Calculated properties

La2NbIr4Ge3 [P-4m2], 193Ir Mössbauer spectrum by r2SCAN meta-GGA => mean IS (vs. metallic Ir) 0.36 mm/s